Sc₃Ga (space group Pm-3m) | MACE-MPA-0 (machine-learned potential) | unit cell volume 85.14 Å³ | number of formula units Z 1 | volume per atom 21.29 Å³
HfS2Br2 (space group C2/m) | HSE06+D3 | unit cell volume 533.6 Å³ | number of formula units Z 4
Sr2PaP3 (space group Immm) | r2SCAN+rVV10 | unit cell volume 316.2 Å³ | number of formula units Z 2 | volume per atom 26.35 Å³
V₅Fe₁₀Ga₄Ge (space group I4/m) | DFT (r2SCAN) | unit cell volume (Z = 2) 483.6 Å³
LaSi₂Al₂ (space group I4/mmm) | DFT (r2SCAN) | unit cell volume 192.5 Å³ | number of atoms in the cell 10 | volume per atom 19.25 Å³
Sb₄Se₄I₃Cl (space group Cm) | PET-OMat-S+D3(BJ) (machine-learned potential) | unit cell volume 745.2 Å³ | number of formula units Z 2
rutile-type WO₂ | DFT (PBEsol) | unit cell volume (Z = 2) 66.05 Å³
ordered Hf₀.₅Zr₁.₅PbAs (space group P3m1) | DFT (r2SCAN) | unit cell volume (8 atoms) 182.1 Å³ | volume per atom 22.76 Å³
WSe3 (space group P6/mmm) | DFT (PBEsol) | unit cell volume (12 atoms) 381.5 Å³
MgCdS2 (space group I-42d) | r2SCAN+rVV10 | unit cell volume 379.2 Å³ | number of formula units Z 4
CdSnO₃ (space group Cmcm) | N12 | unit cell volume (20 atoms) 239.9 Å³
Si₂H₅Cl₂ (space group P1) | r2SCAN+D4 | unit cell volume 315.9 Å³ | number of atoms in the cell 18